Calculated properties

With r²SCAN+rVV10, we obtain for CdAs2 (space group I4122) an electron effective mass m_n* (density of states) of 0.29 m₀, an effective density of states in the conduction band at 300 K of 4e+18 per cm³, a CB1–CB2 separation of 1.91 eV, a valence-band hole effective mass of 0.44 m₀, a m*_DOS,h of 0.45 m₀ and an effective density of states for holes at T = 300 K of 7.5e+18 per cm³. In experiments on CdAs2 (I4122), the hole mass is 0.094 m_e (tetragonal, single crystal, longitudinal, cyclotron resonance).

Calculations on CsLi2SbI6 (space group R-3) with r²SCAN+rVV10 yield an electron effective mass m_n* (density of states) of 6.9 m₀, an effective density of states in the conduction band at 300 K of 4.5e+20 per cm³, a CB1–CB2 separation of 0.00 eV, a valence-band hole effective mass of 2.2 m₀, a m*_DOS,h of 8.5 m₀ and an effective density of states for holes at T = 300 K of 6.2e+20 per cm³.

With r2SCAN, we obtain for slawsonite (SrAl2Si2O8) an electron effective mass m_n* (density of states) of 0.47 m₀, an effective density of states in the conduction band at 300 K of 8.1e+18 per cm³, a CB1–CB2 separation of 1.71 eV, a valence-band hole effective mass of 13 m₀, a m*_DOS,h of 13 m₀ and an effective density of states for holes at T = 300 K of 1.2e+21 per cm³.

Calculations on Eu2GeB2O8 (space group Pbcn) with r2SCAN yield an electron effective mass m_n* (density of states) of 6.4 m₀, an effective density of states in the conduction band at 300 K of 4e+20 per cm³, a separation between the lowest conduction band and the next one of the same spin of 0.00 eV, a ΔE from CBM to opposite-spin CBM of 3.86 eV, a valence-band hole effective mass of 4.0 m₀ and a m*_DOS,h of 2.2 m₀.

Calculations on Cs2Cu(SeO4)2 (space group P-1) with r2SCAN yield an electron effective mass m_n* (density of states) of 17 m₀, an effective density of states in the conduction band at 300 K of 1.8e+21 per cm³, a separation between the lowest conduction band and the next one of the same spin of 1.77 eV, a valence-band hole effective mass of 26 m₀, a m*_DOS,h of 15 m₀ and an effective density of states for holes at T = 300 K of 1.5e+21 per cm³.

Calculations on Na3Nd2TbS6 (space group C2/m) with r2SCAN yield an electron effective mass m_n* (density of states) of 1.4 m₀, an effective density of states in the conduction band at 300 K of 4e+19 per cm³, a CB1–CB2 separation of 0.38 eV, a valence-band hole effective mass of 1.4 m₀, a m*_DOS,h of 4.4 m₀ and an effective density of states for holes at T = 300 K of 2.3e+20 per cm³.

Calculations on PtTeCl2 (space group P2_1/m) with r²SCAN+rVV10 yield an electron effective mass m_n* (density of states) of 0.99 m₀, an effective density of states in the conduction band at 300 K of 2.5e+19 per cm³, a CB1–CB2 separation of 0.12 eV, a valence-band hole effective mass of 1.3 m₀, a m*_DOS,h of 2.1 m₀ and an effective density of states for holes at T = 300 K of 7.7e+19 per cm³.

With r²SCAN+U+rVV10, we obtain for InCrBr3 (space group P2_1/c) an electron effective mass m_n* (density of states) of 4.2 m₀, an effective density of states in the conduction band at 300 K of 2.2e+20 per cm³, a separation between the lowest conduction band and the next one of the same spin of 0.00 eV, a valence-band hole effective mass of 7.3 m₀, a m*_DOS,h of 7.4 m₀ and an effective density of states for holes at T = 300 K of 5e+20 per cm³.

With r²SCAN+rVV10, we obtain for C8H18Cl4Si2 (space group P-1) an electron effective mass m_n* (density of states) of 3.6 m₀, an effective density of states in the conduction band at 300 K of 1.7e+20 per cm³, a CB1–CB2 separation of 0.21 eV, a valence-band hole effective mass of 2.6 m₀, a m*_DOS,h of 4.5 m₀ and an effective density of states for holes at T = 300 K of 2.4e+20 per cm³.

Calculations on W2TeSe3 (space group P3m1) with r²SCAN+rVV10 yield an electron effective mass m_n* (density of states) of 1.9 m₀, an effective density of states in the conduction band at 300 K of 6.4e+19 per cm³, a CB1–CB2 separation of 0.49 eV, a valence-band hole effective mass of 1.1 m₀, a m*_DOS,h of 1.1 m₀ and an effective density of states for holes at T = 300 K of 2.7e+19 per cm³.

With r2SCAN, we obtain for Na2PtC2 (space group P-3m1) an electron effective mass m_n* (density of states) of 0.48 m₀, an effective density of states in the conduction band at 300 K of 8.3e+18 per cm³, a CB1–CB2 separation of 2.01 eV, a valence-band hole effective mass of 0.53 m₀, a m*_DOS,h of 3.8 m₀ and an effective density of states for holes at T = 300 K of 1.9e+20 per cm³.

Calculations on YCu2ScO2Se2 (space group P4mm) with r2SCAN yield an electron effective mass m_n* (density of states) of 2.2 m₀, an effective density of states in the conduction band at 300 K of 8.4e+19 per cm³, a CB1–CB2 separation of 0.76 eV, a valence-band hole effective mass of 0.82 m₀, a m*_DOS,h of 3.3 m₀ and an effective density of states for holes at T = 300 K of 1.5e+20 per cm³.